According to MACE-MPA-0 (machine-learned potential), orthorhombic PbTiBa2O6 (Amm2) has a unit cell volume (Z = 2) of 305.7 Å³.

According to r2SCAN, orthorhombic W2TeMoO12 (Pmmm) has a unit cell volume of 216.8 Å³ and a number of atoms in the cell of 16.

At the MACE-MPA-0 (machine-learned potential) level, low cristobalite (SiO2) shows a unit cell volume of 186.1 Å³ and a number of formula units Z of 4.

At the PBE+D3(BJ) level, hexagonal diamond Sn shows a unit cell volume of 141.3 Å³ and a number of atoms in the cell of 4.

According to Tersoff (force field), SiGe (P63/mmc) has a unit cell volume of 170.2 Å³, a number of formula units Z of 4 and a volume per atom of 21.28 Å³.

According to PET-OMAD-S (machine-learned potential), hexagonal Nb2TaC3 (P-6m2) has a unit cell volume of 67.96 Å³ and a number of formula units Z of 1.

At the PET-OMat-S (machine-learned potential) level, TaNi5 (C2/m) shows a unit cell volume of 141.7 Å³ and a number of formula units Z of 2.

At the PBE+U level, orthorhombic Zn7EuRb2 (Cmcm) shows a unit cell volume (Z = 4) of 1098 Å³ and a volume per atom of 27.45 Å³.

At the PBEsol+SOC level, rhombohedral Sb (R-3m) shows a unit cell volume (hexagonal axes, 6 atoms) of 179.7 Å³ and a volume per atom of 29.94 Å³.

According to r2SCAN, tetragonal CrHf5 (P4/mmm) has a unit cell volume (Z = 1) of 124.8 Å³.

At the PET-MAD-S 1.6 (machine-learned potential) level, Cu4ScInAl2Se8 (Amm2) shows a unit cell volume of 733.8 Å³ and a number of atoms in the cell of 32.

According to PET-OMat-S (machine-learned potential), rhombohedral PdOs3Li3O8 (R-3m) has a unit cell volume (hexagonal axes, Z = 3) of 476.8 Å³.